Compound  Method  Remark  Static dielectric constant
amorphous Ge30Sb28S33Te9  r²SCAN  a learned potential made the glass  25.3
a-Zn$_{0.55}$Sn$_{0.33}$W$_{0.12}$O$_{1.57}$  r²SCAN  a learned potential made the glass  15.264
a-LaYO$_x$N$_y$ (La:Y = 56:44, O:N = 74:26)  r²SCAN  a learned potential made the glass  23.964
a-Sb$_7$Si$_{25}$Te$_{68}$  r²SCAN  a learned potential made the glass  15.222